Computed values

Mg2Si2PSb3 (C2) / PBEsol0+SOC / cell volume V 428.7 Å³ / number of formula units Z 2
BaSrMg₂In₆ (No. 21) / DFT-PBEsol / volume of the conventional unit cell (20 atoms) 557.7 Å³
CoFePtNi (No. 47) / DFT-PBE / conventional cell volume (4 atoms) 49.79 Å³
TaCuGe₂ (No. 123) / DFT-PBEsol / unit cell volume 60.14 Å³ / number of atoms in the cell 4
Cs₂ClBr (No. 123) / MACE-MPA-0 (machine-learned potential) / unit-cell volume 158.3 Å³ / number of formula units Z 1
Eu(SH)Br (No. 186) / r2SCAN+rVV10 / cell volume V 206.4 Å³ / number of formula units Z 2 / volume per atom 25.80 Å³
CsBeSbF₆ (No. 4) / DFT-r2SCAN / conventional cell volume 332.8 Å³ / number of atoms in the cell 18
CsEuTa2O7 (P4/mmm) / DFT-r2SCAN / volume of the conventional unit cell (Z = 1) 170.7 Å³
Na2SO3 (P-3) / DFT-r2SCAN / conventional cell volume (12 atoms) 154.6 Å³
BaAl₂ZrO₆ (No. 123) / DFT-PBE / unit cell volume (Z = 1) 108.2 Å³
AgSn₂ (No. 139) / DFT-r2SCAN / unit cell volume (Z = 2) 142.2 Å³
NiAs-type MgTe / DFT-r2SCAN / cell volume (Z = 2) 105.3 Å³